DFT results

r²SCAN gives palladium platinum fluoride (PdPtF₆) in R-3 (at 300 K) a Λ_median of heat-carrying phonons of 32 nm, a thermal-conductivity-weighted median phonon group velocity of 2.7 km/s and a median lifetime of the phonons responsible for heat conduction of 12 ps. r2SCAN+rVV10 predicts that Ac₂Cl₂Si in P-3m1 has a dE_g/dP of -9.8 meV/GPa, a calculated change in band gap per unit volumetric strain of 0.49 eV, a calculated direct band gap deformation potential ∂Eg,dir/∂ln V of 0.87 eV and a modulus of hydrostatic compression of 49.9 GPa. r²SCAN gives CaZn4Si3 in P4/mmm a shortest Si–Si distance of 2.34 Å, a shortest Zn–Si distance of 2.49 Å and a shortest Ca–Si distance of 3.21 Å. r2SCAN+D3(BJ) gives Hf₂Se₃Te₃Ti in P3m1 (at 2 GPa) a calculated energy gap of 0.00 eV. r²SCAN gives O₄Se₃Sr₄ in Pm a largest linear electro-optic coefficient of 2.90 pm/V, a (n³r)_max of 24.8 pm/V and a maximum n³r/ε with ε along the applied field of 2.14 pm/V. r2SCAN+rVV10 predicts that Si73C14H13 glass (ρ = 2.281 g/cm³) (remark: a learned potential made the glass; this method failed its lab check; its conductivities tend to be low) has a thermal conductivity at 100 K from Allen-Feldman theory of 0.372 W m⁻¹ K⁻¹, a thermal conductivity at 150 K from Allen-Feldman theory of 0.506 W m⁻¹ K⁻¹, a thermal conductivity at 200 K from Allen-Feldman theory of 0.587 W m⁻¹ K⁻¹, a thermal conductivity at 250 K from Allen-Feldman theory of 0.637 W m⁻¹ K⁻¹, a thermal conductivity at 400 K from Allen-Feldman theory of 0.705 W m⁻¹ K⁻¹ and a thermal conductivity at 500 K from Allen-Feldman theory of 0.723 W m⁻¹ K⁻¹. PBEsol gives Ti₂Pt₂InBi intermetallic in I-42d a compression modulus of 136 GPa. HSE06 gives the (010) surface of α-Rb2Te in Pnma (11.0 Å film) a calculated energy gap of 2.20 eV. As measured, bulk Rb2Te (phase not stated) has a band gap of 3.3 eV. r2SCAN+rVV10 gives CoPt(001) on cubic GeTe(100) (remark: this method failed a lab check: work of separation) an ideal work of separation of 2.18 J/m^2. r²SCAN gives Rh2Sn3 in P63/mmc an avg. Im ε_inter for λ from 800 to 2500 nm of 28. r²SCAN predicts that CsSrGaF6 in P312 has a per-atom electron population of the occupied Cs(5p) states of 6.0, a centre of gravity of the occupied Cs 5p states with respect to the top of the valence band of -4.06 eV, a per-atom electron population of the occupied Ga(4s) states of 0.4, a centre of gravity of the occupied Ga 4s states with respect to the top of the valence band of -4.27 eV, a per-atom electron population of the occupied Ga(4p) states of 0.5 and a centre of gravity of the occupied Ga 4p states with respect to the top of the valence band of -2.37 eV. r2SCAN+rVV10 predicts that Ca2LaScSe4 in P2/m has a ΔEf of -2.12 eV/atom.